Ba2TiPbO6 (P4/mmm) by PBEsol -> cell volume 140.4 Å³, number of atoms in the cell 10
rhombohedral Sr4SnSe5 (strontium tin selenide) (R-3m) by OFR2 -> cell volume (hexagonal axes, Z = 3) 880.2 Å³, volume per atom 29.34 Å³
Nb2Co3Ir3 (P-6m2) by r2SCAN -> cell volume (8 atoms) 110.6 Å³, volume per atom 13.82 Å³
monoclinic Na2ScInS4 (sodium scandium indium sulfide) (P2/m) by r2SCAN -> cell volume 164.8 Å³, number of formula units Z 1, volume per atom 20.60 Å³
cubic GdPd3 intermetallic (Pm-3m) by HSE06 -> cell volume (4 atoms) 70.00 Å³
orthorhombic Ba3VBS7 (Pnma) by r²SCAN+rVV10 -> cell volume (Z = 4) 1238 Å³
cubic TiIrPdCu intermetallic (F-43m) by PBEsol -> cell volume 219.7 Å³, number of atoms in the cell 16
tetragonal CuInSnSe4 (copper indium tin selenide) (I-4) by PBEsol -> cell volume 364.1 Å³, number of atoms in the cell 14
fcc elemental silver by r2SCAN -> cell volume (4 atoms) 69.24 Å³, volume per atom 17.31 Å³
hexagonal vanadium diboride (VB2) (P63/mmc) by PBE -> cell volume (12 atoms) 100.5 Å³
Mn2CSb (P63/mmc) by HISS (remark: doubtful: it relaxed to a cell whose proportions differ from the given one's by over 8%) -> cell volume 133.9 Å³, number of atoms in the cell 8, volume per atom 16.74 Å³
stannite-type CZGS by PET-OMAD-S (machine-learned potential) -> cell volume 290.7 Å³, number of atoms in the cell 16, volume per atom 18.17 Å³